DFT results

Calculations on NpCu₂Cs₃Cl₉ (P3̄m1) with r²SCAN+U+rVV10 yield a magnetic moment of 0.00 μB per formula unit. Calculations on Mg₃O₂Se (Imm2) with r²SCAN+rVV10 yield a net moment of 0.00 μB/formula unit. With r2SCAN, we obtain for ZnLaO₂ (P2₁/m) a total spin moment per formula unit of 0.00 μB. With r2SCAN, we obtain for Ni₃Pt₃Mn₂ (P4mm) (remark: another spin order may be lower) a magnetic moment of 10.75 μB per formula unit. Calculations on AlLaGe (I4₁md) with r2SCAN yield a magnetic moment of 0.00 μB per formula unit. With rev-vdW-DF2+SOC, we obtain for VNb₂S₂Se₄ (P3m1) (remark: another spin order may be lower) a net magnetic moment of 0.79 μB per formula unit. With HSEsol, we obtain for Cd₇CuAg₁₅SrGe₈Se₃₂ (P1) a magnetic moment of 0.00 μB per formula unit. Calculations on eta-carbide Ni₃Mo₃C with r2SCAN (remark: the magnetic order is undecided) yield a net moment of 0.69 μB/formula unit. With r²SCAN+rVV10, we obtain for AgTeI (P41) a magnetic moment of 0.00 μB/formula unit. Calculations on TlGdS₂ (R3̄m) with PBEsol+SOC (remark: other calculations of this phase find no net moment) yield a total spin moment per formula unit of 6.95 μB. With r2SCAN, we obtain for Cd₇V₅Nb₂ (P4/mmm) (remark: the magnetic order is undecided) a magnetic moment per formula unit of 0.00 μB. With MS2, we obtain for InHfPd₂ (Fm3̄m) a total magnetic moment per formula unit of 0.00 μB.